Within LDA against the same mixture, L21 DyCu2In (compare: mixture) is found to have an energy in LDA above the mixture of its competing phases of 26 meV per atom.